Task: estimate the r²SCAN result for Fr2GeTe3O12 (#166).
Answer: electron density-of-states effective mass 0.26 m_0, CB effective density of states at 300 K 3.3e+18 cm^-3, energy distance from the lowest conduction band to the next 4.43 eV, effective mass of holes 2.9 m_0, mdh* 7.4 m_0 and valence band effective density of states Nv at 300 K 5.1e+20 cm^-3

Task: estimate the r²SCAN result for Sr2Ca6Ir intermetallic (#225).
Answer: volume 42 Å3/atom

Q: What does r²SCAN give for the barium iron silicide BaFe2Si2 (#139)?
A: The electric field gradient (EFG) Vzz at silicon nuclei is 4.89 ×10²¹ V/m² and the silicon electric field gradient (EFG) asymmetry parameter is 0.00.

Task: estimate the r²SCAN+rVV10 result for Ge2WO7 (#20).
Answer: formation energy -2.0 eV/atom

Task: estimate the r²SCAN result for orthorhombic magnesium tin nitride.
Answer: index of refraction for a-polarized light 2.358, nb 2.303 and n (E ∥ c) 2.379

Q: What does r²SCAN+U give for the potassium lead plutonium oxide K4PbPu3O12 (#148)?
A: The energy above the hull (EAH) is 39 meV atom⁻¹ and the density ρ is 6.67 g/cm^3.

Q: What does r²SCAN+U give for NiMnP2O7 (#5)?
A: The Curie–Weiss temperature is -7.2 K.

Task: estimate the HSE06 result for IrBiP (P21/c).
Answer: theoretical bandgap energy 0.4 eV